crystal  space group  theory  remark  net magnetic moment [μB/formula unit]
NiMg2LiO4  P4/mmm  r2SCAN+U  -  1.65
Pb2FeMn3F12  C2  GGA-PBEsol  another spin order may be lower  19.00
NiLaGe3  I4mm  r²SCAN  -  0.00
MnSr2O3F  P4/nmm  r2SCAN+rVV10  not the ground state  4.00
CoPt3Fe2  P4/mmm  AM05  another spin order may be lower  8.93
IrRh2S4  C2/m  r2SCAN+rVV10  -  0.00
AuIr2  Fd-3m  AM05  -  0.30
RuNbSb half-Heusler  -  r²SCAN  -  0.00